First-principles data

- ZrPt₂Se₄ [I4₁/a, no. 88]: r2SCAN+rVV10 theoretical least direct gap 0.63 eV
- TbCsTe₄ [P4/nbm, no. 125]: HSE06 hybrid DFT (remark: 4f levels left out) theoretical least direct gap 1.47 eV, theoretical band gap with spin-orbit coupling 0.65 eV, theoretical least direct gap with spin-orbit coupling 1.41 eV